DFT results

According to PET-MAD-S 1.6 (machine-learned potential), Hg1 La2 Rh3 (R3̄m, #166) has a conventional cell volume (hexagonal axes) of 362.3 Å³, a number of atoms in the cell of 18 and a volume per atom of 20.13 Å³.
At the MACE-MPA-0 (machine-learned potential) level, As5 Ga3 In2 (R3m, #160) shows a conventional cell volume (hexagonal axes) of 783.9 Å³ and a number of formula units Z of 3.
At the rev-vdW-DF2 level, Cl1 P1 S1 (P3m1, #156) shows a cell volume (Z = 1) of 61.02 Å³.
At the r2SCAN meta-GGA level, Co1 Ru6 Si1 (P4/mmm, #123) shows a cell volume V (Z = 1) of 104.6 Å³.
According to HSE06 hybrid DFT, Pd1 Sb3 Ta2 (P4̄m2, #115) has a conventional cell volume of 120.1 Å³, a number of formula units Z of 1 and a volume per atom of 20.01 Å³.
According to HSE06 hybrid DFT, BaIr (R-3m) has a volume of the conventional unit cell (hexagonal axes) of 455.8 Å³ and a number of formula units Z of 6.
According to DFT (PBEsol), Ba2 Na1 O1 Sb1 (P4/mmm, #123) has a cell volume (5 atoms) of 139.3 Å³ and a volume per atom of 27.86 Å³.
At the PET-OMAD-S (machine-learned potential) level, Cd3 Pb2 Sn1 Te6 (P3m1, #156) shows a unit cell volume of 355.7 Å³ and a number of formula units Z of 1.